Simulation summary

Y2MoO3(SeO3)3 (P-1), Mo on Y's site, site 2i at 0.2 0.18 0.17 by r²SCAN with HSE06 band edges => zero-phonon line for electron capture in charge state +2 2.74 eV, relaxation energy for electron capture in charge state +2 0.70 eV, avg. phonon energy (e⁻ capture at q = +2) 77 meV, lower bound on the Huang–Rhys factor S for electron capture in charge state +2 9.2, classical ΔEb for nonradiative electron capture at charge +2 1.48 eV, photoluminescence peak energy for radiative recombination of a conduction-band electron with the defect in charge state +2 2.04 eV